Simulation summary

compound  symmetry  system  method  remark  result
Ca2Sb2O2Se3  C2/m  (100) surface, ending in half a plane of Se over Ca  r²SCAN  -  surface energy 0.3 J/m²
Ba2CuZn2P3  P63/mmc  at 300 K  r²SCAN  -  lattice thermal conductivity within one 100 nm grain (a) 3.0 W/(m K); lattice thermal conductivity within one 100 nm grain (b) 3.0 W/(m K); lattice thermal conductivity within one 100 nm grain (c) 2.0 W/(m K)
Mn3Ge  I4/mmm  neutral Ge vacancy, 32-atom cell, Mn-rich  BLYP  doubtful: it includes the strain energy of another functional's geometry  formation energy 1.5 eV
tetragonal ZnCdMg2S4  I-42m, tetragonal  magnesium-on-zinc antisite defect  DD-RSH-CAM  further charges may be stable  transition level above valence band (+2/0) 0.44 eV; transition level below conduction band (+2/0) 3.86 eV
AuTeI  P21/c  -  r2SCAN+rVV10  -  mean Bader basin volume (Au) 23.8 Å³; mean Bader basin volume (Te) 31.8 Å³; mean Bader basin volume (I) 42.8 Å³
trigonal Ru6Ba10O31  P31m, trigonal  -  r²SCAN  -  bulk modulus 55 GPa
tetragonal Ir3VTi4  I4/mmm, tetragonal  -  r2SCAN+SOC  -  computed band gap 0.0 eV
orthorhombic Bi2Ag4O5  Pnna, orthorhombic  -  HSE  -  electronic permittivity 5.77; refractive index 2.40; birefringence 0.087; reflectance below the gap 0.170; electronic polarisability 26.7 Å³ per formula unit
trigonal Mg4S2SeTe  P3m1, trigonal  (0001) biaxial strain, ε = -2%  AM05  -  computed band gap 1.3 eV
GaN  -  magnesium atom occupying a gallium lattice site neighboring a phosphorus atom occupying a nitrogen lattice site  HSE  Mg_Ga–P_N can rearrange into a lower defect; shallow levels aren't counted  lowest stable charge -1 e
orthorhombic IrNiCoFe  Pmmm, orthorhombic  iridium-193 Mössbauer spectra  r²SCAN  -  isomer shift against Ir metal (Ir) 0.73 mm/s
Mg4AlB10  P6/mmm  -  r²SCAN  -  absorption of a small sphere in water (400 to 700 nm) 34 μm²/μm³; absorption of a small sphere in water (700 to 1350 nm) 8.1 μm²/μm³
triclinic Tm4B3C4  P-1, triclinic  -  r²SCAN  -  volume 13 Å³ per atom
SrMn2As2  P-3m1  -  revPBE  -  formation energy -0.6 eV per atom
trigonal AlGa2N2As  P3m1, trigonal  cadmium atom occupying an aluminum lattice site (3-fold site), 1-in-6 replacement  GGA-PBEsol  -  density of states within about 0.4 eV of the Fermi level 0.099 states/eV per atom
cubic Ga4Rh4Ca3  I-43m, cubic  -  r²SCAN  -  volume 20 Å³ per atom
ScFeRu2C  P4/mmm  -  r²SCAN  -  volume 13 Å³ per atom
cubic NiSi2 (111) grown on monoclinic Ni3Sn4 (100)  -  -  r2SCAN+rVV10  -  work of separation 2.48 J/m²; shortest distance across 2.24 Å; contact potential 0.145 eV
cubic HgF2 (110) grown on tetragonal BaSrTi2O6 (100) [perovskite (110)]  -  -  r2SCAN+rVV10  -  work of separation 1.83 J/m²; shortest distance across 1.98 Å
rhombohedral Zn2Pb3S5  R3m, rhombohedral  -  MS-PBEl  -  hole mass (harmonic mean over directions) 0.696 m_e
a-ZrO2 with a crystalline Hf3ZrN4 overlayer, interfacial oxygen 4.5 nm⁻²  -  -  r2SCAN with HSE06 band edges  a learned potential made the glass; doubtful  hole barrier 4.024 eV
orthorhombic PbKCl3  Cmcm, orthorhombic  -  r2SCAN+rVV10  -  hole mass (along c) 0.65 m_e; hole mass (along b) 1.3 m_e; hole mass (along a) 1.4 m_e
tetragonal Al5NiCa  P4/mmm, tetragonal  -  r²SCAN  -  volume 17 Å³ per atom
monoclinic Bi2NdK3Se6  C2/m, monoclinic  -  r2SCAN+rVV10  -  mean Bader basin volume (K) 21.5 Å³; mean Bader basin volume (Nd) 20.2 Å³; mean Bader basin volume (Bi) 23.8 Å³; mean Bader basin volume (Se) 38.2 Å³
orthorhombic AlCo3Y3  Cmcm, orthorhombic  -  r²SCAN  -  volume 20 Å³ per atom
GaAl2B2Sb5  R3m  -1.5% uniaxial strain along [0001]  vdW-DF2  without LO-TO splitting  highest zone-center phonon frequency 529 cm⁻¹
trigonal Hg2Cd3MgS6  P3m1, trigonal  +1.6% uniaxial strain parallel to [11-20]  HSE  -  lowest optical phonon at the zone centre (negative if imaginary) 23.60 cm⁻¹
monoclinic Al10Ba3GeO20  C2/m, monoclinic  -  r²SCAN  -  energy above hull 0.0 meV/atom; cohesive energy 6.23 eV/atom; density 4.27 g/cm³
triclinic Cd3ZnMg2O6  P1, triclinic  -  GGA-PBEsol  doubtful  mean electronic relative permittivity 5.250; long-wavelength refractive index (mean over directions) 2.291
orthorhombic Sn2Pt3Sb  Cmcm, orthorhombic  -  r2SCAN+rVV10  -  formation energy -0.6 eV per atom
trigonal CuMgAs (11-20) surface  P3m1, trigonal  4.1 Å thick layer  r²SCAN  -  surface ionization energy 4.8 eV
Fm-3m TaC(100) on I41/amd ScPO4(110)  -  -  r2SCAN+rVV10  this method failed a lab check: work of separation  work of separation 0.72 J/m²